Calculated properties

r2SCAN run on NdNiC₂ (Amm2) (remark: 4f moments left out) finished: total spin moment = 0.00 μB per formula unit